Simulation summary

When orthorhombic GaFeSc (Imma, no. 74) is calculated with r2SCAN + SOC, the orbital moments (spins along b, Sc) is -0.003 μB and the orbital moments (spins along c, Sc) is -0.003 μB.